Computed values

## SiTe (R3m), temperature: 300
r²SCAN+rVV10 results
fractional four-phonon contribution to the inverse lifetime of heat-carrying phonons at room temperature from Boltzmann transport theory at the r2SCAN level: 10.5 %
phonon MFP at 50% of cumulative κL at room temperature from the Boltzmann transport equation with r2SCAN: 29.2 nm

## rhombohedral VW₆O₁₂ (No. 146), temperature: 300, grain: 50
r²SCAN results
fractional four-phonon contribution to the inverse lifetime of heat-carrying phonons at room temperature from Boltzmann transport theory at the r2SCAN level: 1.8 %
phonon MFP at 50% of cumulative κL at room temperature from the Boltzmann transport equation with r2SCAN: 170.7 nm
proportion of κ_lat remaining with grain-boundary scattering in 50 nm grains at room temperature (r²SCAN meta-GGA): 25 %